Simulation summary

We ran HSEsol on Nb2Ga3Pd3 (C222) and found that its volume of the unit cell (16 atoms) is 242.7 Å³ and its volume per atom is 15.17 Å³. We ran PET-OMat-S (machine-learned potential) on Mg6SSe5 (Cm, No. 8) and found that its volume of the unit cell (Z = 2) is 630.9 Å³ and its volume per atom is 26.29 Å³.